Calculated properties

With r2SCAN meta-GGA, we obtain for Mg2Co5ZnB2 [P4/mbm] a quadrupole coupling size (Zn) of 2.63 MHz, a highest NQR line (Zn) of 0.780 MHz, a field gradient Vzz (B) of 0.42 ×10²¹ V/m², a field gradient's asymmetry (B) of 0.54, a quadrupole coupling size (B) of 0.413 MHz and a highest NQR line (B) of 0.217 MHz.
With r2SCAN+rVV10, we obtain for Ag(001) on Sr-ended SrHfO3(010) (orthorhombic perovskite structure) a spacing of 2.64 Å.
With r2SCAN+rVV10, we obtain for a-Zr23.7Ba14.5O61.8 (remark: a learned potential made the glass) a Cahill-Pohl minimum thermal conductivity at 300 K of 0.72 W/(m K), a Cahill-Pohl minimum thermal conductivity at high temperature of 0.77 W/(m K), a longitudinal speed of sound of 4.44 km/s and a transverse speed of sound of 2.27 km/s.
Calculations on the (010) surface of AgTl3Te2 [P2_1/c] (film 11.1 angstroms in thickness) with sX-LDA (remark: doubtful: differences from other cells or methods may come from unequal k-meshes, smearings or other settings) yield a surface electron affinity of 3.90 eV.
Calculations on AuCu3 [I4/mmm] with r2SCAN+D3(BJ) yield a density of states within about 0.2 eV of the Fermi level of 0.271 states/eV per atom and a mean Fermi velocity of 10.87 10⁵ m/s.
With DFT (PBEsol), we obtain for ZnCdO2 [P4/mmm] (+3.6% axial strain along [001] at fixed cross-section) a lowest optical phonon at the zone centre (negative if imaginary) of -168.6 cm⁻¹.
Calculations on Sr2P6O17 [P2_1] with r2SCAN meta-GGA (remark: signs depend on the cell's orientation) yield a piezoelectric stress coefficient (e34) of 0.02 C/m² and a piezoelectric stress coefficient (e36) of -0.06 C/m².
With DFT-LDA, we obtain for Nb2Mo3Si [Cmmm] (remark: doubtful: it includes the strain energy of another functional's geometry) a formation energy of -0.16 eV per atom.